Calculated properties

At the r2SCAN level, CaPd4Ga8 (I4/mmm) shows an average volume per atom of 16.3 Å³/atom.
According to MS1, CsRbV2N4 (F-43m) (+1% uniaxial strain along [110]) has a theoretical direct gap Eg,dir of 0.837 eV.
According to r2SCAN, La2Pd6Si (Immm) (remark: elastically unstable) has a stiffness matrix element C44 of -9.3 GPa, a stiffness matrix element C55 of 6.4 GPa and a stiffness matrix element C66 of 39.0 GPa.
According to ensemble Monte Carlo (on r2SCAN's valleys corrected by HSE06), ordered In0.5Al0.5P (P-4m2, no. 115) (bands: hse06, direction: fastest, kelvin: 300, field: 100, length: 50) has a peak electron drift velocity of 1.29 10⁷ cm/s, an electric field to reach 90% of the maximum electron drift velocity of 47 kV/cm, a drop in electron drift velocity from its peak to its value at twice the peak field of 11 %, a drift velocity of electrons in an electric field of 100 kV/cm of 1.28 10⁷ cm/s, an average energy per electron in an electric field of 100 kV/cm of 0.212 eV and an electron ⟨v⟩ over the first 50 nm travelled at F = 100 kV/cm of 1.45 10⁷ cm/s.
According to r2SCAN, CuGeAs2 (I-42d, no. 122) has an interband contribution to ε2 at 3 eV of 8.8 and an interband contribution to ε2 at 5 eV of 11.
According to HSE06, BaAg2Hg2O4 (barium silver mercury oxide) (P4/nbm, no. 125) has an optical permittivity ε_opt of 4.93, an index of refraction of 2.22, an optical anisotropy Δn of 0.137, a sub-bandgap reflectance of 0.144 and an αe of 22.3 Å³ per formula unit.
According to r2SCAN+SOC, electron transport in Nb-Pt-Ga compound NbPtGa (F-43m, no. 216) (remark: The undoped crystal's own electrons and holes change the coefficient by 10 μV/K or more up to 10¹⁸ per cm³ at 600 K and up to 10¹⁹ at 900 K, and the second set's often at heavier doping and lower temperature too. Those values hang on the gap, and on giving electrons and holes the same relaxation time. HSE06 gives these bands a gap of 0.92 eV) has a thermopower S with 1e+18 carriers/cm³ at 600 K of -486 μV K⁻¹, a thermopower S with 1e+19 carriers/cm³ at 600 K of -312 μV K⁻¹, a thermopower S with 1e+20 carriers/cm³ at 600 K of -143 μV K⁻¹ and a thermopower S with 1e+21 carriers/cm³ at 600 K of -51 μV K⁻¹.
At the r2SCAN level, the La-Sc-Al compound LaSc4Al5 (P4/mmm, no. 123) shows a L* of 81, a CIE 1976 a* coordinate of 0.00, a CIELAB b* (+ yellow, − blue) of 1 and a C* (CIELAB color) of 1.
According to r2SCAN+U, Mg2NbMoO6 (magnesium niobium molybdenum oxide) (R3, no. 146) has a specific heat at constant volume at 298 K of 0.564 J g⁻¹ K⁻¹.
At the r2SCAN level, the Ta-Nb-Ir compound TaNb6Ir (Cmmm, no. 65) shows a tantalum electric field gradient (Vzz) of 19.5 ×10²¹ V/m², an asymmetry parameter of the electric field gradient at Ta of 0.18, an unsigned quadrupole coupling constant (QCC) of Ta of 1491 MHz and a highest Ta NQR frequency of 318 MHz.
At the HSE06 level, BaSb2AlGaO7 (R3, no. 146) shows a theoretical E_gap of 4.46 eV.
At the r2SCAN with HSE06 band edges level, the amorphous HfO2–crystalline MoZrN2 interface, with 2 interfacial O atoms per nm² (remark: a learned potential made the glass; doubtful) shows a Schottky barrier to the valence band of 3.69 eV.